Calculated properties

Task: estimate the DFT-r2SCAN result for ThK4O4 (space group C2/m).
Answer: mean atomic volume 20.9 Å³/atom

Task: estimate the DFT-PBEsol result for ZnMg3Se4 (space group P-43m).
Answer: longitudinal sound velocity v_l (polycrystalline) 4.457 km/s, polycrystalline transverse sound velocity 2.136 km/s and Debye temperature from elastic constants 244.0 K

Q: What does DFT-r2SCAN give for Ca2NI (space group P63/mmc)?
A: The mean atomic volume is 22.8 Å³/atom.

Task: estimate the PET-OMAD-S (machine-learned potential) result for HgBe3Te4 (space group P-43m).
Answer: mean atomic volume 25.0 Å³/atom

Task: estimate the r2SCAN+rVV10 result for mercuric bromoiodide (space group Cmc21).
Answer: formation energy -0.43 eV atom⁻¹

Task: estimate the DFT-r2SCAN result for ZnMg3O4 (space group Pm-3m) (ε_biax = -2% in the (001) plane).
Answer: mean atomic volume 9.1 Å³/atom

Q: What does DFT-r2SCAN give for Si2GeSn (space group Fmm2) (-1.5% [010] uniaxial strain, lateral dimensions fixed)?
A: The mean nearest-neighbour distance is 2.437 Å, the shortest Si–neighbor distance in the first coordination shell is 2.377 Å and the distance from Si to its farthest first-shell neighbor is 2.613 Å.

Q: What does DFT-HSE06 give for HfYbNa2F8 (space group I-4)?
A: The calculated bandgap energy is 2.55 eV.

Task: estimate the PBEsol with the coupling to phonons result for TaCaN2 (space group R-3m).
Answer: Sommerfeld coefficient 5.36 mJ/(mol K²)

Q: What does DFT-r2SCAN give for ReGa2O6 (space group P42/mnm)?
A: The magnetic moment is 0.00 Bohr magnetons per atom.

Q: What does DFT-r2SCAN give for InScF6 (space group R-3)?
A: The calculated density is 3.65 g/cc and the formation energy ΔE_cp relative to the most competing phases is 1 meV per atom.

Task: estimate the r2SCAN+U result for Ti3K2Cs2F12 (space group R-3m).
Answer: formation energy -3.24 eV atom⁻¹

Q: What does DFT-PBEsol give for GaInN2 (space group P3m1) (ε_biax = +1.2% in the (0001) plane)?
A: The mean atomic volume is 13.6 Å³/atom.

Q: What does evGW0 give for celestine (SrSO4) (space group Pnma)?
A: The calculated bandgap energy is 10.00 eV.

Q: What does r2SCAN with independent particles and HSE06's gap, at long wavelengths give for monoclinic ScOF (space group P21/c) (gap: HSE06, wavelength: 589, thickness: 500)?
A: The n(0) (IPA) is 1.81 and the independent-particle birefringence Δn in the long-wavelength limit is 0.105.

Q: What does r2SCAN+rVV10 give for Cr3Si11O16Se9 (space group P-3m1)?
A: The calculated bandgap energy is 1.54 eV.

Task: estimate the DFT-HSE06 result for potassium orthostannate (space group P-1).
Answer: calculated bandgap energy 4.06 eV

Q: What does DFT-PBEsol give for WSiAs (space group P4/nmm)?
A: The mean atomic volume is 15.2 Å³/atom.

Q: What does DFT-PBEsol give for titanium tin carbide (space group P-6m2)?
A: The 300 K nanowire resistivity for a square cross section 8 nm on a side is 20.2 μΩ cm.

Q: What does HSE06+D3 give for dilithium oxalate (space group P21/c)?
A: The calculated E_g (direct) is 5.31 eV, the calculated density is 2.33 g/cc and the formation energy ΔE_cp relative to the most competing phases is 82 meV per atom.

Task: estimate the WC result for a sheet of Bi3SbTe6.
Answer: calculated E_g^dir 1.129 eV

Task: estimate the DFT-PBE result for trinickel silicide (space group Pm-3m).
Answer: calculated bandgap energy 0.00 eV
Experiment gives it a band gap of 0 eV (metallic, no gap).

Q: What does DFT-r2SCAN give for BiTlF4 (space group P4/mmm)?
A: The calculated density is 7.70 g/cc and the E_coh is 3.67 eV atom⁻¹.

Q: What does DFT-PBEsol give for PbTlAu (space group F-43m)?
A: The calculated density is 12.58 g/cc and the D(E_F) is 0.42 per eV per atom.